NdNiGa (Pnma) / DFT (r2SCAN) / magnitude of e²qQ/h at the Ga site: 16.6 MHz / highest pure quadrupole resonance frequency of gallium: 9.11 MHz